Computed values

We ran r²SCAN+rVV10 on a film of Pb(100) (Fm-3m) on PrOI(001) (P4/nmm), fit 2 (remark: this method failed a lab check: work of separation) and found that its work of separation W_sep is 0.222 J m⁻².

When P63/mmc Ti2AlC(0001) on I4/mcm Ir3Si(101) is calculated with r²SCAN+rVV10, the work of separation W_sep is 6.23 J m⁻², the smallest cross-interface atomic separation is 2.44 Å and the contact potential difference Φ(Ti2AlC) − Φ(Ir3Si) is -0.36 eV.

When a film of LuS(100) (Fm-3m) on Cu(100) (Fm-3m) is calculated with r²SCAN+rVV10, the work of separation W_sep is 1.87 J m⁻², the smallest cross-interface atomic separation is 2.58 Å and the contact potential difference Φ(LuS) − Φ(Cu) is -2.15 eV.

We ran r²SCAN+rVV10 on a film of HfSe3(001) (P21/m) on Gd2O3(110) (Ia-3) and found that its work of separation W_sep is 0.478 J m⁻², its smallest cross-interface atomic separation is 3.08 Å and its interface dipole (ID) is 0.410 eV.

We ran r²SCAN+rVV10 on a film of Hf(10-11) (P63/mmc) on ZnSe(110) (F-43m) (remark: this method failed a lab check: work of separation) and found that its work of separation W_sep is 2.14 J m⁻².

We ran r²SCAN+rVV10 on a film of RbI(100) (Fm-3m) on Ca2GeO4(100) (Pnma) and found that its work of separation W_sep is 0.523 J m⁻², its smallest cross-interface atomic separation is 2.75 Å and its interface dipole (ID) is 1.26 eV.

We ran r²SCAN+rVV10 on a film of BaAg2(011) (Imma) on Mg(10-11) (P63/mmc) and found that its work of separation W_sep is 1.18 J m⁻², its smallest cross-interface atomic separation is 2.72 Å and its contact potential difference Φ(BaAg2) − Φ(Mg) is -1.52 eV.

When C2/m MgV2O6(001) on Fm-3m CaF2(111) is calculated with r²SCAN+rVV10, the work of separation W_sep is 0.368 J m⁻², the smallest cross-interface atomic separation is 2.04 Å and the interface dipole (ID) is 0.758 eV.

When a film of RuAl(100) (Pm-3m) on Ba2PCl(10-14) (R-3m) is calculated with r²SCAN+rVV10 (remark: this method failed a lab check: work of separation), the work of separation W_sep is 2.30 J m⁻².

When a film of Zr5Te4(100) (I4/m) on Ni3B(011) (Pnma) is calculated with r²SCAN+rVV10, the work of separation W_sep is 2.61 J m⁻², the smallest cross-interface atomic separation is 2.39 Å and the contact potential difference Φ(Zr5Te4) − Φ(Ni3B) is -1.37 eV.

We ran r²SCAN+rVV10 on a film of Cu2ZnGeS4(001) (I-42m) on SrTiO3(100) (Pm-3m) and found that its work of separation W_sep is 0.962 J m⁻², its smallest cross-interface atomic separation is 1.92 Å and its interface dipole (ID) is -0.194 eV.

When a film of YCu5(10-10) (P6/mmm) on BaZrO3(100) (Pm-3m) is calculated with r²SCAN+rVV10 (remark: this method failed a lab check: work of separation), the work of separation W_sep is 1.69 J m⁻².

We ran r²SCAN+rVV10 on P63/mmc Ho(0001) on Fm-3m Ir(111) and found that its work of separation W_sep is 5.01 J m⁻², its smallest cross-interface atomic separation is 2.54 Å and its contact potential difference Φ(Ho) − Φ(Ir) is -2.25 eV.

When Ni(111) on top of WC-terminated ζ-Fe2N-structured W2C(110) is calculated with r²SCAN+rVV10 (remark: this method failed its lab check), the work of separation W_sep is 4.26 J m⁻², the interfacial work of adhesion (bounded above by 2γ of the metal) is 4.26 J m⁻² and the wetting angle θ is 44 deg.

We ran r²SCAN+rVV10 on a film of TiRu(111) (Pm-3m) on Ti(0001) (P63/mmc) and found that its work of separation W_sep is 5.25 J m⁻², its smallest cross-interface atomic separation is 2.30 Å and its contact potential difference Φ(TiRu) − Φ(Ti) is -0.416 eV.

We ran r²SCAN+rVV10 on a film of PdSi(111) (Pnma) on ZrS2(0001) (P-3m1) (remark: this method failed a lab check: work of separation) and found that its work of separation W_sep is 0.789 J m⁻².

We ran r²SCAN+rVV10 on a film of Ga2O3(100) (C2/m) on Bi2Al4O9(010) (Pbam) and found that its work of separation W_sep is 0.377 J m⁻², its smallest cross-interface atomic separation is 2.07 Å and its interface dipole (ID) is 0.941 eV.

When a film of MgSb2O6(001) (P42/mnm) on BaS(100) (Fm-3m), fit 2 is calculated with r²SCAN+rVV10, the work of separation W_sep is 1.91 J m⁻², the smallest cross-interface atomic separation is 2.58 Å and the interface dipole (ID) is 2.76 eV.

When Au(001) on top of zircon-structured YPO4(100) is calculated with r²SCAN+rVV10 (remark: this method failed a lab check: a work of adhesion's change between two substrates), the work of separation W_sep is 0.69 J m⁻², the interfacial work of adhesion (bounded above by 2γ of the metal) is 0.69 J m⁻² and the wetting angle θ is 121 deg.

When a film of Ti(0001) (P63/mmc) on Al4CO4(110) (Cmc21), fit 2 is calculated with r²SCAN+rVV10 (remark: this method failed a lab check: work of separation), the work of separation W_sep is 2.10 J m⁻².

We ran r²SCAN+rVV10 on a film of HfSe2(0001) (P-3m1) on ZnSb(001) (Pbca) and found that its work of separation W_sep is 0.274 J m⁻², its smallest cross-interface atomic separation is 3.59 Å and its interface dipole (ID) is 0.573 eV.

We ran r²SCAN+rVV10 on a film of Rb2ZnCl4(001) (Pnma) on Cu2ZnSiS4(010) (Pmn21) and found that its work of separation W_sep is 0.224 J m⁻², its smallest cross-interface atomic separation is 2.47 Å and its interface dipole (ID) is -0.910 eV.

We ran r²SCAN+rVV10 on a film of BeTe(110) (F-43m) on Bi2TeO5(100) (Aem2) and found that its work of separation W_sep is 0.709 J m⁻², its smallest cross-interface atomic separation is 1.56 Å and its interface dipole (ID) is 1.65 eV.

When Mo(110) on top of tungsten carbide-structured MoC(10−11) is calculated with r²SCAN+rVV10, the work of separation W_sep is 4.62 J m⁻², the interfacial work of adhesion (bounded above by 2γ of the metal) is 4.62 J m⁻², the wetting angle θ is 68.2 deg and the vertical distance across the interface is 2.12 Å.

We ran r²SCAN+rVV10 on TiN(001) on top of tungsten carbide-structured MoC(10−10) and found that its work of separation W_sep is 2.51 J m⁻², its interfacial work of adhesion (bounded above by 2γ of the metal) is 2.51 J m⁻², its wetting angle θ is 66 deg and its vertical distance across the interface is 2.09 Å.

We ran r²SCAN+rVV10 on a film of TiSi(210) (Pnma) on Sc2O3(100) (Ia-3) (remark: this method failed a lab check: work of separation) and found that its work of separation W_sep is 1.57 J m⁻².

When a film of Ir3Si4(100) (Pnma) on NaTmS2(10-11) (R-3m) is calculated with r²SCAN+rVV10 (remark: this method failed a lab check: work of separation), the work of separation W_sep is 1.13 J m⁻².

When Al(001) on top of rutile-structured MgF2(110) is calculated with r²SCAN+rVV10 (remark: this method failed a lab check: a work of adhesion's change between two substrates), the work of separation W_sep is 0.52 J m⁻², the interfacial work of adhesion (bounded above by 2γ of the metal) is 0.52 J m⁻² and the wetting angle θ is 124 deg.

We ran r²SCAN+rVV10 on P63/mmc WS2(0001) on P4/nmm BaHBr(001) and found that its work of separation W_sep is 0.220 J m⁻², its smallest cross-interface atomic separation is 3.30 Å and its interface dipole (ID) is -0.170 eV.

We ran r²SCAN+rVV10 on a film of AlGaAs2(112) (P-4m2) [zincblende (110)] on ZnSnAs2(110) (I-42d), fit 3 and found that its ideal work of separation is 1.67 J m⁻², its min. cross-interface atomic distance is 2.45 Å and its interfacial dipole step Δ_dip is 0.04 eV.

When P63/mmc Co(0001) on Pm-3m ErMg(110) is calculated with r²SCAN+rVV10, the work of separation W_sep is 3.32 J m⁻², the smallest cross-interface atomic separation is 2.51 Å and the contact potential difference Φ(Co) − Φ(ErMg) is 1.24 eV.

When P6/mmm ScB2(11-20) on I4/mmm Ba4As2O(001) is calculated with r²SCAN+rVV10 (remark: this method failed a lab check: work of separation), the work of separation W_sep is 1.08 J m⁻².